Calculated properties

Q: What does r²SCAN give for Ir2O3 [Ia-3, No. 206]?
A: The cell volume is 907.2 Å³ and the number of atoms in the cell is 80.

Q: What does SevenNet-0 (machine-learned potential) give for AlTaO4 [C2/m]?
A: The cell volume (Z = 4) is 290.4 Å³ and the volume per atom is 12.10 Å³.

Task: estimate the LDA result for KMo3S3 [P6_3/m, No. 176].
Answer: conventional cell volume (14 atoms) 273.7 Å³

Q: What does r²SCAN give for Na3Ru4O12 [R-3m, No. 166]?
A: The unit-cell volume (hexagonal axes) is 770.6 Å³ and the number of formula units Z is 3.

Q: What does PET-OMat-S (machine-learned potential) give for Al4ZrTi2O12 [R-3]?
A: The unit-cell volume (hexagonal axes, Z = 3) is 571.1 Å³ and the volume per atom is 10.02 Å³.

Task: estimate the PET-OMATPES (a learned potential that was trained on r²SCAN), at its own relaxed structure and not DFT's result for hexagonal CdS.
Answer: unit cell volume (Z = 2) 102.1 Å³

Task: estimate the r²SCAN result for KCdSb [P63/mmc].
Answer: unit cell volume (Z = 2) 207.4 Å³ and volume per atom 34.56 Å³

Q: What does HSE06 give for Gd3GaO6 [Cm]?
A: The unit cell volume (20 atoms) is 310.2 Å³.

Q: What does PET-OMat-S (machine-learned potential) give for InAl2As3 [Cmc2_1, No. 36]?
A: The volume of the conventional unit cell is 607.7 Å³ and the number of formula units Z is 4.

Task: estimate the PBEsol result for TaWIr3Co3 [Amm2, No. 38].
Answer: unit cell volume 209.7 Å³, number of formula units Z 2 and volume per atom 13.11 Å³

Task: estimate the PBEsol result for Fe3Pd2Ni2 [P-1, No. 2].
Answer: volume of the unit cell 85.05 Å³ and number of atoms in the cell 7

Q: What does r²SCANh give for Co4Mn3CrS8 [P-4]?
A: The unit-cell volume is 320.5 Å³ and the number of formula units Z is 1.

Task: estimate the GFN1-xTB (tight binding) result for ZB GaAs.
Answer: volume of the conventional unit cell 192.6 Å³, number of formula units Z 4 and volume per atom 24.07 Å³

Q: What does HSE06 give for Al3PAs2 [Cmc2_1, No. 36]?
A: The unit cell volume is 528.5 Å³ and the number of formula units Z is 4.

Task: estimate the PBEsol result for Pd2AgZn [P4/mmm, No. 123].
Answer: unit-cell volume (4 atoms) 58.48 Å³

Q: What does r²SCAN+rVV10 give for HfGeTe4 [Pmn2_1, No. 31]?
A: The cell volume V is 376.8 Å³ and the number of atoms in the cell is 12.